Simulation summary

With r²SCAN, we obtain for F7 Y1 Zr1 (P2$_1$) a highest polar longitudinal frequency of 638 cm-1. With r²SCAN, we obtain for H2 N3 Ti5 (R$\bar{3}$m) an electrons per atom (filled shells, Ti 3d) of 2.7, a band centre from the Fermi level (filled shells, Ti 3d) of -2.77 eV, an electrons per atom (filled shells, N 2p) of 4.2, a band centre from the Fermi level (filled shells, N 2p) of -5.50 eV, an electrons per atom (filled shells, H 1s) of 1.2 and a band centre from the Fermi level (filled shells, H 1s) of -6.58 eV. Calculations on Ruddlesden-Popper Ba$_2$RuO$_4$ with r²SCAN yield an electrons per atom (filled shells, Ba 5p) of 5.9, a band centre from the Fermi level (filled shells, Ba 5p) of -12.20 eV, an electrons per atom (filled shells, Ru 4d) of 5.9, a band centre from the Fermi level (filled shells, Ru 4d) of -3.81 eV, an electrons per atom (filled shells, O 2p) of 5.0 and a band centre from the Fermi level (filled shells, O 2p) of -3.57 eV. With HSE, we obtain for RbK2Na6Bi3 (P-3m1) (remark: without spin-orbit coupling) a theoretical band gap of 0.52 eV. Measurements on La2Al2O6 (R-3c) find a formation enthalpy of -3588 kJ/mol (298 K). With r²SCAN, we obtain for lanthanum aluminium oxide (I$\bar{4}$) a formation energy of -3.38 eV per atom. With r2SCAN+U, we obtain for Cr1 Li1 Mn1 O4 (Imma) an electron mass (along a) of 1.0 m_e, an electron mass (along b) of 1.7 m_e and an electron mass (along c) of 13 m_e. Calculations on Ge1 Li2 Rb2 S4 (C2/c) with r2SCAN+rVV10 yield a nearest neighbours (Ge–S) of 2.18 Å, a nearest neighbours (Li–S) of 2.36 Å and a nearest neighbours (Rb–S) of 3.32 Å. Calculations on Cs2Hg(CO3)2 (C2/m) with r²SCAN yield a mean Bader charge (Cs) of 0.90 e, a mean Bader charge (Hg) of 1.11 e, a mean Bader charge (C) of 2.31 e and a mean Bader charge (O) of -1.26 e.